DFT results

PBEsol+DMFT run on hexagonal B4MoV in P6/mmm finished: electronic specific heat coefficient = 7.002 mJ/(mol K²)
r²SCAN run on monoclinic Au2Ca2In3 in C2/m finished: hull distance = 75 meV/atom, cohesive energy per atom = 3.22 eV/atom, D(E_F) = 0.49 per eV per atom, band value of the electronic specific heat coefficient = 8.05 mJ/(mol K²), density = 8.02 g/cc, DFT+SOC formation energy = -0.630 eV/atom
r²SCAN run on tetragonal AgAlCd2O4 in I-42m finished: C_V,m at 50 K = 52.0 J/(mol K), C_V,m at 100 K = 85.6 J/(mol K), C_V,m at 200 K = 132.8 J/(mol K), C_V,m at 298 K = 158.4 J/(mol K), C_V,m at 600 K = 186.4 J/(mol K), C_V,m at 1000 K = 194.4 J/(mol K)
r²SCAN run on VNi15Sn4 in P4/mmm finished: hull distance = 4 meV/atom, cohesive energy per atom = 4.52 eV/atom, D(E_F) = 0.24 per eV per atom, band value of the electronic specific heat coefficient = 11.2 mJ/(mol K²), density = 9.57 g/cc, DFT+SOC formation energy = -0.148 eV/atom
PBEsol+DMFT run on rhombohedral Al9CoRuTa in R3 finished: electronic specific heat coefficient = 53.18 mJ/(mol K²)
harmonic phonons in HSE06 (with PBEsol+U's Born charges) run on orthorhombic Ca3Mo2O7 in Cmc21 finished: phonon entropy at 298 K calculated with the HSE06 hybrid functional = 235 J/(mol K), isochoric phonon heat capacity at 298 K (harmonic, HSE06 hybrid functional) = 238 J/(mol K), upper edge divided by lower edge of the lowest-frequency gap in the HSE06 phonon spectrum (set to 1 without a gap) = 1.07, maximum HSE06 phonon frequency at Γ (no NAC) = 744 cm⁻¹, largest imaginary phonon frequency (HSE06, given as negative, 0 if none) = 0 cm⁻¹, lowest zone-center optical phonon frequency (HSE06, imaginary shown as negative) = 99 cm⁻¹
r²SCAN run on tetragonal SiS2 in I-42d finished: isotropically averaged linear thermal expansion coefficient (TEC) at room temperature = 9.001 ppm/K, heat-capacity-weighted average of the mode Grüneisen parameters at room temperature = 0.513, molar heat capacity at constant pressure and 300 K = 61.05 J/(mol K), entropy at 298.15 K = 68.37 J/(mol K) [measured: SiS2 (Ibam): heat capacity 77.5 J/(mol K) (298 K), standard entropy 80.3 J/(mol K) (298 K)]
r²SCAN run on HfZr3Cu2 in P4mm finished: hull distance = 0.0 meV/atom, cohesive energy per atom = 5.34 eV/atom, D(E_F) = 0.48 per eV per atom, band value of the electronic specific heat coefficient = 6.84 mJ/(mol K²), density = 8.39 g/cc, DFT+SOC formation energy = -0.137 eV/atom
r²SCAN run on 6H-perovskite Ba3Ir2LaO9 finished: hull distance = 0.0 meV/atom, cohesive energy per atom = 5.63 eV/atom, D(E_F) = 0.29 per eV per atom, band value of the electronic specific heat coefficient = 10.3 mJ/(mol K²), density = 7.76 g/cc, DFT+SOC formation energy = -2.319 eV/atom
r²SCAN run on rhombohedral LaMgPd4Sc2 in R-3m finished: hull distance = 58 meV/atom, cohesive energy per atom = 4.56 eV/atom, D(E_F) = 0.66 per eV per atom, band value of the electronic specific heat coefficient = 12.40 mJ/(mol K²), density = 7.11 g/cc
r2SCAN+rVV10 run on rhombohedral As2Sn2Sr in R-3m finished: C_V,m at 50 K = 55.5 J/(mol K), C_V,m at 100 K = 97.0 J/(mol K), C_V,m at 200 K = 116.5 J/(mol K), C_V,m at 298 K = 121.0 J/(mol K), C_V,m at 600 K = 124.0 J/(mol K), C_V,m at 1000 K = 124.5 J/(mol K)
PBEsol+DMFT run on H-phase AlCTi2, +4.5% biaxial strain in the (10-10) plane finished: electronic specific heat coefficient = 3.580 mJ/(mol K²) [measured: unstrained AlCTi2 (MAX phase, P63/mmc): Sommerfeld coefficient 4.6 mJ/(mol K²) (low-temperature heat capacity)]
PBEsol+DMFT run on Li4Co in I4/m finished: electronic specific heat coefficient = 35.045 mJ/(mol K²)
r²SCAN run on monoclinic As4Ni2Rh2Zr3 in Pm finished: hull distance = 76 meV/atom, cohesive energy per atom = 5.34 eV/atom, D(E_F) = 0.73 per eV per atom, band value of the electronic specific heat coefficient = 18.9 mJ/(mol K²), density = 8.04 g/cc
PBEsol+DMFT run on rhombohedral C4Si3V in R3m, on the lattice of NbSi3C4 finished: electronic specific heat coefficient = 15.384 mJ/(mol K²)
r2SCAN+U run on monoclinic La15Ni8O32 in Cm finished: hull distance = 24 meV/atom, D(E_F) = 0.08 per eV per atom, band value of the electronic specific heat coefficient = 10.4 mJ/(mol K²), density = 6.84 g/cc